First-principles data

| compound | space group | system | functional | formation energy with Fermi level at valence band top (charge +1) [eV] | formation energy with Fermi level at valence band top (charge -1) [eV] |
|---|---|---|---|---|---|
| KCu3Te2 | C2/m | F on Te's site, site 4i at 0.48 0 0.75, in the growth that favours it most | r2SCAN with HSE06 band edges | 1.45 | 1.90 |